When Ir4Zn3Ga (space group I4/mmm) is calculated with DFT-r2SCAN, the imaginary part of the interband dielectric function at 3 eV is 12 and the imaginary part of the interband dielectric function at 5 eV is 5.6.